Computed values

We ran r2SCAN with HSE06 band edges on Ta_{W} in barium tungstate-II (on the 4e position, fractional coordinates 0.01, 0.16, 0.42) (remark: further charges may be stable) and found that its emission FWHM at 300 K for electron capture in charge state 0 is 0.70 eV. We ran r2SCAN+rVV10 with HSE06 band edges on S on F's site in Sb2F7 (space group P21/m) (site 2e at 0.34 0.25 0.62) (remark: further charges may be stable) and found that its emission FWHM at 300 K for electron capture in charge state 0 is 0.66 eV. We ran r2SCAN+rVV10 with HSE06 band edges on Te_{Cd} in cubic ordered Mg0.75Cd0.25Te (space group P-43m) and found that its emission FWHM at 300 K for electron capture in charge state +1 is 0.40 eV. We ran r2SCAN with HSE06 band edges on Fe_{C} in 4H-silicon carbide (space group P63mc) (Wyckoff position 2a (0, 0, 0.19)) and found that its PL band width W(300 K) for hole capture by the 0 state is 0.46 eV. When V_{P} in orthorhombic ZnSnAsP (space group I212121) is calculated with r2SCAN with HSE06 band edges (remark: further charges may be stable), the PL band width W(300 K) for hole capture by the -1 state is 0.21 eV. We ran r2SCAN with HSE06 band edges on O_{N} in alpha-silicon nitride (6c (0.0, 0.69, 0.04)) and found that its PL band width W(300 K) for hole capture by the -1 state is 0.83 eV. We ran r2SCAN with HSE06 band edges on Ca_{Dy} in monoclinic dysprosium oxide (space group C2/m) (lattice site 4i, frac. coords [0.47, 0, 0.19]) and found that its emission FWHM at 300 K for electron capture in charge state 0 is 0.59 eV. We ran r2SCAN with HSE06 band edges on N on O's site in SrCaO2 (space group I41/amd) and found that its PL band width W(300 K) for hole capture by the -1 state is 0.59 eV. We ran r2SCAN with HSE06 band edges on Co_{Cu} in orthorhombic copper cadmium germanium selenide (space group Pmn21) and found that its PL band width W(300 K) for hole capture by the 0 state is 0.20 eV. When N_{O} in rhombohedral LaSb5O12 (space group R-3m) (Wyckoff position 18h (0.13, 0.87, 0.72)) is calculated with r2SCAN with HSE06 band edges, the emission FWHM at 300 K for electron capture in charge state 0 is 0.60 eV. When C_{O} in α-vanadium pentoxide (space group Pmmn) (Wyckoff position 2a (0.25, 0.25, 1.01)) is calculated with r2SCAN+rVV10 with HSE06 band edges (remark: further charges may be stable), the PL band width W(300 K) for hole capture by the +3 state is 0.59 eV. When V_{Se} in chalcopyrite silver gallium selenide is calculated with r2SCAN+rVV10 with HSE06 band edges, the PL band width W(300 K) for hole capture by the -1 state is 0.25 eV. We ran r2SCAN with HSE06 band edges on F_{O} in orthorhombic MgPdPt2O6 (space group Cmmm) (crystallographic position 4j, x/a = 0, y/b = 0.15, z/c = 0.5) (remark: further charges may be stable) and found that its PL band width W(300 K) for hole capture by the 0 state is 0.44 eV. We ran r2SCAN with HSE06 band edges on V_{Si} in orthorhombic BeSiAsP (space group I212121) (remark: further charges may be stable) and found that its emission FWHM at 300 K for electron capture in charge state +1 is 0.34 eV. We ran r2SCAN with HSE06 band edges on Cu_{La} in hexagonal La3CuSiS7 (space group P63) and found that its emission FWHM at 300 K for electron capture in charge state -1 is 0.30 eV. We ran HSE06 on B_{N} in sinoite (disilicon dinitride oxide) (remark: further charges may be stable) and found that its emission FWHM at 300 K for electron capture in charge state 0 is 0.73 eV.